{"compound": "tetragonal Sr3Zn2In", "space_group": "P4/mmm", "method": "r2SCAN", "ρ × λ (worst axis) [×10⁻¹⁶ Ω m²]": 23.3}
{"compound": "monoclinic Mn2CrS6", "space_group": "C2/m", "method": "r²SCAN+rVV10", "ρ × λ (worst axis) [×10⁻¹⁶ Ω m²]": 99.9, "spin polarisation of the current [%]": 65}
{"compound": "rhombohedral AuBi2As", "space_group": "R-3m", "method": "r²SCAN+rVV10", "ρ × λ (worst axis) [×10⁻¹⁶ Ω m²]": 8.98}
{"compound": "monoclinic CaZn2Sn2", "space_group": "C2/m", "method": "r2SCAN", "ρ × λ (worst axis) [×10⁻¹⁶ Ω m²]": 157}
{"compound": "Ba6ZnN2", "space_group": "C2/m", "method": "r²SCAN+rVV10", "ρ × λ (worst axis) [×10⁻¹⁶ Ω m²]": 453}
{"compound": "tetragonal NbGaSb", "space_group": "P4/nmm", "method": "r2SCAN", "ρ × λ (worst axis) [×10⁻¹⁶ Ω m²]": 52.0}
{"compound": "Mo3CrRh4", "space_group": "I4/mmm", "method": "r2SCAN", "ρ × λ (worst axis) [×10⁻¹⁶ Ω m²]": 13.4}
{"compound": "monoclinic CrAs4", "space_group": "C2/c", "method": "r2SCAN", "ρ × λ (worst axis) [×10⁻¹⁶ Ω m²]": 48.9}